crystal  symmetry  case  method  remark  result
In(NH3)F3  Aem2  -  r2SCAN+rVV10  -  electrons per atom (filled shells, In 5s) 0.5; band centre from the valence band top (filled shells, In 5s) -4.35 eV; electrons per atom (filled shells, In 5p) 0.6; band centre from the valence band top (filled shells, In 5p) -2.56 eV; electrons per atom (filled shells, N 2p) 4.3; band centre from the valence band top (filled shells, N 2p) -3.67 eV
Cu₂YLaGe₂  P-3m1, No. 164  -  r2SCAN  -  plasma frequency 2.34 eV; rms Fermi velocity 3.99 ×10⁵ m/s; resistivity times mean free path 41.2 ×10⁻¹⁶ Ω m²; lowest plasma frequency 1.59 eV; highest plasma frequency 2.63 eV; resistivity times mean free path along best axis 34.8 ×10⁻¹⁶ Ω m²
double perovskite TiMgLa₂O₆  -  vacancy on the La sublattice, growth conditions most conducive to defect formation  r2SCAN with HSE06 band edges  further charges may be stable  formation energy with Fermi level at valence band top (charge -3) 8.38 eV
WSrLiF₈  I-4, No. 82  -  r2SCAN+U shifted to the HSE06 gap  -  refractive index at 589 nm (across c) 1.56; refractive index at 589 nm (along c) 1.61